{"formula": "rhodium silicide (Rh₂Si)", "sg": "Pnma", "xc": "PBE+D3", "magnetization M [μB per atom]": 0.00}
{"formula": "CrNi14Sb", "sg": "P4/mmm", "xc": "r²SCAN", "magnetization M [μB per atom]": 0.29}
{"formula": "ZrTiCu", "case": "(110) film, about 9 Å thick, with Au for the outermost Cu", "xc": "PBEsol", "magnetization M [μB per atom]": 0.26}
{"formula": "TaCo5", "sg": "Cmmm", "xc": "r²SCAN", "magnetization M [μB per atom]": 1.07}
{"formula": "Eu₂PBr", "sg": "R3̄m", "case": "+1% uniaxial strain along [11-20]", "xc": "PBEsol", "magnetization M [μB per atom]": 3.47}
{"formula": "C₁₈H₁₉F₂FeN₆O₃S₂", "sg": "Cc", "xc": "LDA", "magnetization M [μB per atom]": 0.10}
{"formula": "Co₁₀NiPtAl₄ intermetallic", "sg": "Imm2", "case": "-4.5% uniaxial strain along [100], other dimensions held", "xc": "SOGGA", "magnetization M [μB per atom]": 0.79}
{"formula": "rubidium manganese protactinium oxide (Rb₃Mn₂PaO₈)", "sg": "C2", "xc": "r2SCAN+U", "magnetization M [μB per atom]": 0.43}
{"formula": "Sc6CrIr5", "sg": "Immm", "xc": "r²SCAN", "magnetization M [μB per atom]": 0.27}
{"formula": "strontium magnesium fluoride (SrMg₂F₆)", "sg": "P3̄1m", "xc": "r²SCAN", "magnetization M [μB per atom]": 0.00}
{"formula": "calcium nickel iridium antimonide (Ca₂NiIrSb₂)", "sg": "Ibam", "xc": "r²SCAN", "magnetization M [μB per atom]": 0.00}
{"formula": "Ba2MnPt4Ga3", "sg": "P-4m2", "xc": "r²SCAN", "magnetization M [μB per atom]": 0.00}
{"formula": "C₁₄H₁₀CoN₆O₄", "sg": "Cc", "xc": "r2SCAN+rVV10", "magnetization M [μB per atom]": 0.00}
{"formula": "YCrO4", "sg": "I41/a", "xc": "r2SCAN+U", "magnetization M [μB per atom]": 0.00}
{"formula": "VCo3Pd2", "sg": "C2/m", "xc": "N12", "remark": "doubtful", "magnetization M [μB per atom]": 0.45}
{"formula": "Fe2Co2Al", "sg": "R-3m", "xc": "PBEsol", "magnetization M [μB per atom]": 1.48}
{"formula": "silver ruthenium fluoride (Ag₆RuF₁₂)", "sg": "R3̄", "xc": "r²SCAN", "magnetization M [μB per atom]": 0.00}
{"formula": "lanthanum silver fluoride (LaAg₆F₁₂)", "sg": "R3̄", "xc": "r²SCAN", "magnetization M [μB per atom]": 0.16}
{"formula": "ZrVS₃Se", "sg": "Pm", "case": "-0.75% uniaxial strain along [010]", "xc": "MS-B86bl", "magnetization M [μB per atom]": 0.17}
{"formula": "tantalum manganese iron carbide (TaMnFe₂C)", "sg": "P4/mmm", "xc": "r²SCAN", "magnetization M [μB per atom]": 0.00}
{"formula": "MnN", "sg": "I4/mmm", "case": "+2% biaxial strain in the (100) plane, other dimensions held", "xc": "r²SCAN", "magnetization M [μB per atom]": 0.00}
{"formula": "Tl₂Co(SO₄)₂·6H₂O", "sg": "P2₁/c", "xc": "r2SCAN+U", "magnetization M [μB per atom]": 0.10}
{"formula": "Nb9O21(AsO4)", "sg": "C2", "xc": "r²SCAN", "magnetization M [μB per atom]": 0.00}
{"formula": "TlCeZnSe3", "sg": "Cmcm", "xc": "r2SCAN+rVV10", "magnetization M [μB per atom]": 0.00}